DFT results

r2SCAN+rVV10 predicts that LaNaSe₂ [R3̄m] has a unit cell volume (hexagonal axes, Z = 3) of 335.9 Å³.
r2SCAN+rVV10 gives Al₃Sc₉O₂ [P3̄m1] a conventional cell volume (14 atoms) of 254.1 Å³.
PBE+D3(BJ) predicts that antifluorite SnMg₂ has a conventional cell volume of 305.5 Å³ and a number of atoms in the cell of 12.
PET-OMAD-S (machine-learned potential) predicts that In2SbAsS6Se2 [P1] has a cell volume of 323.9 Å³, a number of atoms in the cell of 12 and a volume per atom of 26.99 Å³.
r2SCAN+rVV10 predicts that CoLa₄Te₂ [I4/mmm] has a unit cell volume of 423.8 Å³ and a number of formula units Z of 2.
r2SCAN+D3(BJ) predicts that Zr2TiS4Se2 [P3m1] has a unit cell volume of 201.5 Å³, a number of atoms in the cell of 9 and a volume per atom of 22.39 Å³.
r2SCAN+rVV10 predicts that Pt₃Tl₂S₄ [P4₂/m] has a volume of the conventional unit cell (Z = 2) of 394.9 Å³ and a volume per atom of 21.94 Å³.
r²SCAN gives Zn₂As₂O₇ [C2/c] a unit cell volume of 544.3 Å³ and a number of atoms in the cell of 44.